DFT results

Calculations on SnSiGe$_{2}$ in P3m1, No. 156 with HSE06 hybrid DFT yield a unit cell volume of 299.1 Å³ and a number of formula units Z of 3. With SevenNet-0 (machine-learned potential), we obtain for monoclinic WO$_{3}$ in P2$_{1}$/c, No. 14 a unit-cell volume (32 atoms) of 462.5 Å³. Calculations on In$_{3}$N$_{2}$As in I$\bar{4}$m2, No. 119 with PET-OMAD-S (machine-learned potential) yield a unit cell volume of 229.5 Å³ and a number of atoms in the cell of 12. With r2SCAN meta-GGA, we obtain for ZrBiO$_{4}$ in P$\bar{1}$, No. 2 a conventional cell volume (24 atoms) of 318.7 Å³ and a volume per atom of 13.28 Å³. With r2SCAN meta-GGA, we obtain for YZn2Si2 in C2/m a unit-cell volume of 173.1 Å³ and a number of formula units Z of 2. Calculations on RuCoLaSi$_{2}$ in I$\bar{4}$m2, No. 119 with r2SCAN meta-GGA yield a cell volume (Z = 2) of 169.9 Å³. Calculations on GaInCs$_{2}$Se$_{4}$ in C2, No. 5 with PET-OMat-S+D3(BJ) (machine-learned potential) yield a volume of the conventional unit cell of 565.8 Å³ and a number of formula units Z of 2. Calculations on Au$_{7}$Nb in Im$\bar{3}$m, No. 229 with r2SCAN meta-GGA yield a conventional cell volume of 282.4 Å³ and a number of formula units Z of 2. With SevenNet-l3i5 (machine-learned potential), we obtain for SnPbSSe in R3m, No. 160 a unit cell volume (hexagonal axes, 12 atoms) of 329.1 Å³ and a volume per atom of 27.43 Å³. With r²SCAN+U, we obtain for ScMn$_{2}$O$_{5}$ in Pbam, No. 55 a volume of the conventional unit cell (Z = 4) of 326.4 Å³ and a volume per atom of 10.20 Å³. With rSCAN, we obtain for WVGe$_{4}$ in Pmc2$_{1}$, No. 26 a unit cell volume of 184.4 Å³, a number of formula units Z of 2 and a volume per atom of 15.37 Å³. Calculations on demicheleite-(I) (BiSI) with vdW-DF3-opt2 yield a unit cell volume (12 atoms) of 365.0 Å³. With DFT (PBEsol), we obtain for W$_{2}$TiTaSi$_{4}$C$_{8}$ in Cm, No. 8 a volume of the conventional unit cell of 372.5 Å³, a number of atoms in the cell of 32 and a volume per atom of 11.64 Å³. With r²SCAN+rVV10, we obtain for In$_{2}$PdNi$_{2}$ in P3m1, No. 156 a cell volume of 80.77 Å³, a number of atoms in the cell of 5 and a volume per atom of 16.15 Å³. Calculations on Ru in Fm-3m with DFT (PBEsol) yield a volume of the conventional unit cell of 53.50 Å³ and a number of atoms in the cell of 4. With r2SCAN meta-GGA, we obtain for LuNi in Cmcm a unit cell volume (Z = 4) of 147.3 Å³ and a volume per atom of 18.41 Å³.